Calculated properties

Q: What does SCAN+rVV10 give for intermetallic MnGa (Cmcm, No. 63)?
A: The volume of the unit cell (8 atoms) is 113.5 Å³.